First-principles data

- La5TaNbO12 (C2): DFT (PBEsol) enthalpy of formation -3.38 eV per atom
- monoclinic SrCoTeO6 (C2): r²SCAN+U enthalpy of formation -1.71 eV per atom
- hexagonal lanthanum oxide (P-3m1): SCAN enthalpy of formation -3.73 eV per atom [experiment: formation enthalpy = -1793 kJ/mol (A-type (hexagonal), 298.15 K, combustion calorimetry)]
- CsCrF4 (P-62m): r²SCAN+U enthalpy of formation -3.12 eV per atom